{"compound": "LaTa4B4C", "space_group": "Pmmn", "method": "GGA-PBE", "unit cell volume (20 atoms) [Å³]": 260.8}
{"compound": "Heusler GeMnRh2", "method": "PET-OMat-S (machine-learned potential)", "unit cell volume (Z = 4) [Å³]": 223.8, "volume per atom [Å³]": 13.99}
{"compound": "BiCs2HgI6", "space_group": "P2_1/c", "method": "r2SCAN+rVV10", "unit cell volume [Å³]": 904.2, "number of atoms in the cell": 20}
{"compound": "Si4Zr5", "space_group": "P6_3/mcm", "method": "r²SCAN", "unit cell volume (Z = 2) [Å³]": 330.8}
{"compound": "AlCu2GaSe4", "space_group": "I-4", "method": "r²SCAN", "unit cell volume [Å³]": 347.4, "number of atoms in the cell": 16}
{"compound": "RbVF3", "space_group": "Pm-3m", "method": "r2SCAN+rVV10", "unit cell volume (5 atoms) [Å³]": 71.80}
{"compound": "silver(I) nitrate (AgNO3)", "space_group": "R3c", "method": "r2SCAN+rVV10", "unit cell volume (hexagonal axes) [Å³]": 360.0, "number of formula units Z": 6}
{"compound": "Cd3Hg2Se4Te", "space_group": "Imm2", "method": "HSE06", "unit cell volume [Å³]": 607.9, "number of formula units Z": 2, "volume per atom [Å³]": 30.39}
{"compound": "germanium monotelluride (GeTe)", "space_group": "Pmma", "method": "LDA", "unit cell volume (4 atoms) [Å³]": 128.0}
{"compound": "BiF3N2", "space_group": "P2_1/m", "method": "r2SCAN+rVV10", "unit cell volume [Å³]": 209.9, "number of formula units Z": 2}
{"compound": "BaPbHf2O6", "space_group": "Amm2", "method": "SevenNet-0 (machine-learned potential)", "unit cell volume (20 atoms) [Å³]": 294.2}
{"compound": "MoO6W", "space_group": "Pc", "method": "r²SCAN", "unit cell volume [Å³]": 213.9, "number of atoms in the cell": 16}